* Cs3Ac3PaS8 (R-3m): DFT-HSE06 theoretical band gap 1.96 eV
* TlPb2TaO6 (C2/m): DFT-r2SCAN electron density of states mass 0.34 m_e, effective density of conduction states at 300 K 5.1e+18 per cm³, distance to the next conduction band 1.34 eV, hole mass 1.3 m_e, hole density of states mass 2.5 m_e, effective density of valence states at 300 K 9.9e+19 per cm³
* fluorite CaF2(111) covered by fluorite-type NiSi2(111), fit 3: r2SCAN+rVV10 (remark: this method failed a lab check: work of separation) work of separation 0.324 J/m²
* Li2EuHfF8 (I-4): DFT-r2SCAN mean electron mass 42.00 m_e